Calculated properties

compound  space group  system  theory  result
CaLaFeTaO6  Pc  at 600 K  r2SCAN+U  cubic forces at classical thermal displacements percent of harmonic 22; four phonon percent of heat carrying phonons scattering 10; tunnelling percent of conductivity 40
Ba7Ti2Nb4O21  R-3m  at 300 K  r2SCAN  cubic forces at classical thermal displacements percent of harmonic 15; four phonon percent of heat carrying phonons scattering 7; tunnelling percent of conductivity 19
rubidium gadolinium oxide RbGdO<sub>2</sub>  R-3m  at 300 K  r2SCAN  cubic forces at classical thermal displacements percent of harmonic 18; four phonon percent of heat carrying phonons scattering 14; tunnelling percent of conductivity 2
calcium indium selenide CaIn<sub>2</sub>Se<sub>4</sub>  Cccm  at 300 K  r2SCAN+rVV10  cubic forces at classical thermal displacements percent of harmonic 19; four phonon percent of heat carrying phonons scattering 9; tunnelling percent of conductivity 12
calcium manganese tantalum oxide Ca<sub>2</sub>MnTa<sub>2</sub>O<sub>8</sub>  C2/c  at 300 K  r2SCAN+U  cubic forces at classical thermal displacements percent of harmonic 15; four phonon percent of heat carrying phonons scattering 10; tunnelling percent of conductivity 31
magnesium beryllium nitride MgBe<sub>2</sub>N<sub>2</sub>  P-3m1  at 600 K  r2SCAN  cubic forces at classical thermal displacements percent of harmonic 16; four phonon percent of heat carrying phonons scattering 10; tunnelling percent of conductivity 3
MnTiS<sub>3</sub>O<sub>12</sub>  R3c  at 300 K  r2SCAN+U  cubic forces at classical thermal displacements percent of harmonic 13
Al<sub>2</sub>SbTe<sub>4</sub>  P4/nnc  at 600 K  r2SCAN+rVV10  cubic forces at classical thermal displacements percent of harmonic 26; four phonon percent of heat carrying phonons scattering 13; tunnelling percent of conductivity 15
BiSr<sub>4</sub>AsO  I4mm  at 600 K  r2SCAN+rVV10  cubic forces at classical thermal displacements percent of harmonic 24; four phonon percent of heat carrying phonons scattering 18; tunnelling percent of conductivity 17
zinc cobalt oxide ZnCoO<sub>3</sub>  C2/c  at 600 K  r2SCAN+U  cubic forces at classical thermal displacements percent of harmonic 21; four phonon percent of heat carrying phonons scattering 11; tunnelling percent of conductivity 10
calcium metagermanate perovskite  Pnma  at 600 K  r2SCAN  cubic forces at classical thermal displacements percent of harmonic 20; four phonon percent of heat carrying phonons scattering 11; tunnelling percent of conductivity 24
RbWO<sub>8</sub>P<sub>2</sub>  P2<sub>1</sub>/c  at 300 K  r2SCAN+U  cubic forces at classical thermal displacements percent of harmonic 14
ZnBa<sub>2</sub>Si<sub>2</sub>O<sub>7</sub>  C2/c  at 300 K  r2SCAN  cubic forces at classical thermal displacements percent of harmonic 15; four phonon percent of heat carrying phonons scattering 7; tunnelling percent of conductivity 10
barium metaniobate  C2/m  at 300 K  r2SCAN  cubic forces at classical thermal displacements percent of harmonic 15; four phonon percent of heat carrying phonons scattering 10; tunnelling percent of conductivity 8
VB<sub>4</sub>O<sub>7</sub>  Cmcm  at 600 K  r2SCAN+U  cubic forces at classical thermal displacements percent of harmonic 14; four phonon percent of heat carrying phonons scattering 5; tunnelling percent of conductivity 10
changchengite (IrBiS)  -  at 300 K  r2SCAN  cubic forces at classical thermal displacements percent of harmonic 13; four phonon percent of heat carrying phonons scattering 5; tunnelling percent of conductivity 0.00
HfF4  P42/m  at 600 K  r2SCAN  cubic forces at classical thermal displacements percent of harmonic 21; four phonon percent of heat carrying phonons scattering 9; tunnelling percent of conductivity 26
SrAs2O6  P-31m  at 600 K  r2SCAN  cubic forces at classical thermal displacements percent of harmonic 16; four phonon percent of heat carrying phonons scattering 8; tunnelling percent of conductivity 7
Hg2SnSe4  I-4  at 300 K  r2SCAN+rVV10  cubic forces at classical thermal displacements percent of harmonic 22; four phonon percent of heat carrying phonons scattering 21; tunnelling percent of conductivity 7
calcium nickel oxide Ca<sub>2</sub>Ni<sub>3</sub>O<sub>8</sub>  C2/m  at 300 K  r2SCAN+U  cubic forces at classical thermal displacements percent of harmonic 14; four phonon percent of heat carrying phonons scattering 2; tunnelling percent of conductivity 1
magnesium beryllium tin phosphide MgBeSn<sub>2</sub>P<sub>4</sub>  I-4  at 600 K  r2SCAN  cubic forces at classical thermal displacements percent of harmonic 24; four phonon percent of heat carrying phonons scattering 13; tunnelling percent of conductivity 1
strontium calcium selenide SrCa<sub>3</sub>Se<sub>4</sub>  P4/mmm  at 600 K  r2SCAN+rVV10  cubic forces at classical thermal displacements percent of harmonic 25; four phonon percent of heat carrying phonons scattering 19; tunnelling percent of conductivity 5
Ga3AsSe3  Cm  at 300 K  r2SCAN+rVV10  cubic forces at classical thermal displacements percent of harmonic 17; four phonon percent of heat carrying phonons scattering 17; tunnelling percent of conductivity 1
tetragonal lanthanum oxyfluoride  -  at 600 K  r2SCAN  cubic forces at classical thermal displacements percent of harmonic 20; four phonon percent of heat carrying phonons scattering 13; tunnelling percent of conductivity 9